At the DFT-LDA level, InAl2NP2 (Cm) shows a unit cell volume of 210.0 Å³, a number of atoms in the cell of 12 and a volume per atom of 17.50 Å³.